HfTaW2Si2 (space group Fmm2) | HSE12s | volume of the conventional unit cell: 372.9 Å³ | number of formula units Z: 4 | volume per atom: 15.54 Å³
HfPt2S5Se (space group P3m1) | rVV10 | volume of the conventional unit cell (Z = 1): 186.9 Å³
tetragonal hafnium dihydride | PET-OMAD-S (machine-learned potential) | volume of the conventional unit cell (Z = 2): 50.90 Å³
tetragonal YB2C2 (space group P4/mbm, tetragonal) | r²SCAN | volume of the conventional unit cell: 101.9 Å³ | number of formula units Z: 2 | volume per atom: 10.19 Å³